{"compound": "Cs2TiSnO4", "space_group": "Pmmn", "method": "r2SCAN meta-GGA", "energy separation between the two highest valence bands [eV]": 0.00}
{"compound": "NH4C2HO4", "space_group": "P21/c", "method": "r2SCAN+rVV10", "energy separation between the two highest valence bands [eV]": 0.00}
{"compound": "Nd3TaO7", "space_group": "Cmcm", "method": "r2SCAN meta-GGA", "energy separation between the two highest valence bands [eV]": 0.07}
{"compound": "PbAcTaO6", "space_group": "P-31c", "method": "r2SCAN meta-GGA", "energy separation between the two highest valence bands [eV]": 0.00}
{"compound": "Ga(NO2)(NO3)4", "space_group": "I-4", "method": "r2SCAN+rVV10", "energy separation between the two highest valence bands [eV]": 0.01}
{"compound": "KCuF4", "space_group": "P21/c", "method": "r2SCAN meta-GGA", "energy separation between the two highest valence bands [eV]": 0.00}
{"compound": "C20H10Br2N2", "space_group": "C2/c", "method": "r2SCAN+rVV10", "energy separation between the two highest valence bands [eV]": 0.00}
{"compound": "C13H14N2O3S", "space_group": "P-1", "method": "r2SCAN+rVV10", "energy separation between the two highest valence bands [eV]": 0.07}
{"compound": "fresnoite-type Ba2TiGe2O8", "space_group": "P4bm", "method": "r2SCAN meta-GGA", "energy separation between the two highest valence bands [eV]": 0.00}
{"compound": "scandium tantalum iridium antimonide (ScTaIr2Sb2)", "space_group": "Pmn2_1", "method": "r2SCAN meta-GGA", "energy separation between the two highest valence bands [eV]": 0.26}
{"compound": "cesium lanthanum actinium oxide (Cs2LaAcO4)", "space_group": "P2/m", "method": "r2SCAN meta-GGA", "energy separation between the two highest valence bands [eV]": 0.00}
{"compound": "C22H24O2", "space_group": "P-1", "method": "r2SCAN+rVV10", "energy separation between the two highest valence bands [eV]": 0.13}
{"compound": "KTl2BSe3", "space_group": "P2_1/m", "method": "r2SCAN+rVV10", "energy separation between the two highest valence bands [eV]": 0.42}
{"compound": "Fr2NaDyBr6", "space_group": "Fm-3m", "method": "r2SCAN+rVV10", "energy separation between the two highest valence bands [eV]": 0.00}
{"compound": "lithium uranium oxide (Li2UO4)", "space_group": "Pnma", "method": "r2SCAN meta-GGA", "energy separation between the two highest valence bands [eV]": 0.00}
{"compound": "BaInBi intermetallic", "space_group": "P3m1", "method": "r2SCAN+rVV10", "energy separation between the two highest valence bands [eV]": 1.09}
{"compound": "SiS2", "space_group": "I2_12_12_1", "method": "r2SCAN meta-GGA", "energy separation between the two highest valence bands [eV]": 0.05}
{"compound": "Ca4AsTe2Cl", "space_group": "P2/m", "method": "r2SCAN+rVV10", "energy separation between the two highest valence bands [eV]": 0.00}
{"compound": "Tl3PS4", "space_group": "Pnma", "method": "r2SCAN+rVV10", "energy separation between the two highest valence bands [eV]": 0.00}
{"compound": "Y2Cu2O2TeS", "space_group": "P4mm", "method": "r2SCAN meta-GGA", "energy separation between the two highest valence bands [eV]": 0.00}
{"compound": "FrICl2", "space_group": "R-3m", "method": "r2SCAN+rVV10", "energy separation between the two highest valence bands [eV]": 0.12}
{"compound": "cesium barium cadmium chloride (Cs3BaCd2Cl9)", "space_group": "P-3m1", "method": "r2SCAN+rVV10", "energy separation between the two highest valence bands [eV]": 0.00}
{"compound": "SmH2I", "space_group": "R-3m", "method": "r2SCAN+rVV10", "energy separation between the two highest valence bands [eV]": 0.97}
{"compound": "(SOF3)(AsF6)", "space_group": "Pnma", "method": "r2SCAN+rVV10", "energy separation between the two highest valence bands [eV]": 0.00}
{"compound": "ordered Cs0.5K1.5NaSb", "space_group": "P3m1", "method": "r2SCAN+rVV10", "energy separation between the two highest valence bands [eV]": 0.00}
{"compound": "potassium lithium silver bromide (KLiAgBr3)", "space_group": "P2_1/m", "method": "r2SCAN+rVV10", "energy separation between the two highest valence bands [eV]": 0.00}
{"compound": "BaHAsO4·H2O", "space_group": "Pbca", "method": "r2SCAN meta-GGA", "energy separation between the two highest valence bands [eV]": 0.00}
{"compound": "Be2(BO3)I", "space_group": "R-3c", "method": "r2SCAN meta-GGA", "energy separation between the two highest valence bands [eV]": 0.00}
{"compound": "sodium lithium bromide (Na5LiBr6)", "space_group": "C2/m", "method": "r2SCAN+rVV10", "energy separation between the two highest valence bands [eV]": 0.00}
{"compound": "zirconium nickel bismuth antimonide (Zr3Ni4Bi2Sb2)", "space_group": "I-42m", "method": "r2SCAN meta-GGA", "energy separation between the two highest valence bands [eV]": 0.02}
{"compound": "Cs4Sb2S5", "space_group": "Cm", "method": "r2SCAN+rVV10", "energy separation between the two highest valence bands [eV]": 0.18}
{"compound": "C16H28N2O4", "space_group": "P-1", "method": "r2SCAN+rVV10", "energy separation between the two highest valence bands [eV]": 0.83}